DFT (r2SCAN) gives ZrO(SO4) [No. 15] a unit-cell volume (28 atoms) of 387.0 Å³ and a volume per atom of 13.82 Å³.

PET-OMat-S (machine-learned potential) gives Ti2CoRuSi2 [No. 160] a unit-cell volume (hexagonal axes, Z = 3) of 280.8 Å³.

DFT (r2SCAN) gives PrTi2Al20 [Fd-3m] a unit-cell volume (Z = 8) of 3132 Å³.

DFT (PBEsol) gives YAgTe2 [No. 19] a unit-cell volume of 452.1 Å³ and a number of formula units Z of 4.

DFT (r2SCAN) gives Li4Mg4Ge3 [No. 164] a unit-cell volume of 195.2 Å³, a number of formula units Z of 1 and a volume per atom of 17.75 Å³.

SevenNet-l3i5 (machine-learned potential) predicts that Y2TiNiCu2Al3 [No. 38] has a unit-cell volume of 313.5 Å³ and a number of atoms in the cell of 18.

DFT (r2SCAN) gives NiPd6Tl [P4/mmm] a unit-cell volume of 122.3 Å³, a number of atoms in the cell of 8 and a volume per atom of 15.29 Å³.

PET-OMAD-S (machine-learned potential) predicts that Ga3Ge2 [No. 166] has a unit-cell volume (hexagonal axes, 15 atoms) of 271.6 Å³.

DFT (r2SCAN) predicts that AuReO4 [No. 88] (remark: doubtful: it relaxed to a cell whose proportions differ from the given one's by over 8%) has a unit-cell volume of 338.3 Å³, a number of atoms in the cell of 24 and a volume per atom of 14.10 Å³.

DFT (LDA) predicts that Y3SbTe2 [No. 71] has a unit-cell volume (12 atoms) of 330.9 Å³ and a volume per atom of 27.57 Å³.

DFT (r2SCAN) predicts that Y2S3 [Pnma] has a unit-cell volume (Z = 4) of 433.0 Å³ and a volume per atom of 21.65 Å³.

DFT (PBE) gives ThIrB [No. 14] a unit-cell volume (Z = 4) of 220.9 Å³.

DFT (PBE) gives Sc2InAlN4 [P2/m] a unit-cell volume of 89.31 Å³ and a number of formula units Z of 1.

HSE06+D3 gives Sn2P2S6 [Pc] a unit-cell volume of 436.6 Å³ and a number of atoms in the cell of 20.

PBE+D3(BJ) predicts that PtTe2 [P-3m1] has a unit-cell volume (Z = 1) of 72.21 Å³.

hybrid DFT (HSE06) gives Ir2MgGa [Fm-3m] a unit-cell volume (16 atoms) of 223.8 Å³.

optB86b-vdW gives ScSb [No. 123] a unit-cell volume (Z = 1) of 46.32 Å³.

hybrid DFT (HSE06) gives Ca3FeO4 [No. 166] a unit-cell volume (hexagonal axes) of 305.0 Å³ and a number of atoms in the cell of 24.

r2SCAN+rVV10 predicts that Na4GeSe4·14H2O [No. 5] has a unit-cell volume (Z = 2) of 1062 Å³ and a volume per atom of 10.41 Å³.

r2SCAN+rVV10 predicts that Ga4GeN5 [No. 82] has a unit-cell volume of 231.0 Å³, a number of formula units Z of 2 and a volume per atom of 11.55 Å³.

rVV10 predicts that C14F8S2 [No. 14] has a unit-cell volume (48 atoms) of 614.9 Å³.

DFT (r2SCAN) gives half-Heusler NbRhSn a unit-cell volume (12 atoms) of 234.8 Å³.

MACE-MPA-0 (machine-learned potential) predicts that Li5BiO5 [No. 12] has a unit-cell volume (Z = 2) of 244.3 Å³.

r2SCAN+rVV10 predicts that GeS [Pmmn] has a unit-cell volume of 475.4 Å³ and a number of formula units Z of 10.

SevenNet-0 (machine-learned potential) predicts that ZnCu [No. 51] has a unit-cell volume (Z = 2) of 51.86 Å³ and a volume per atom of 12.96 Å³.

GFN1-xTB (tight binding) predicts that Si [No. 63] has a unit-cell volume (8 atoms) of 176.2 Å³.

DFT (r2SCAN) predicts that CsLiWO4 [C2221] has a unit-cell volume of 586.3 Å³ and a number of formula units Z of 4.

hybrid DFT (HSE06) predicts that Ti5Ir [No. 65] has a unit-cell volume (12 atoms) of 193.3 Å³.

rigid-ion Morse (force field) gives SrCaTi2SnO8 [No. 8] a unit-cell volume (26 atoms) of 357.2 Å³.

DFT (r2SCAN) gives Ta4Pt3 [P6/mmm] a unit-cell volume (Z = 1) of 117.5 Å³.

DFT (r2SCAN) predicts that Ti2Cu3Ag [No. 187] has a unit-cell volume (6 atoms) of 83.88 Å³ and a volume per atom of 13.98 Å³.

PET-OMat-S (machine-learned potential) predicts that MnFePt6Ni [No. 42] has a unit-cell volume (36 atoms) of 507.4 Å³.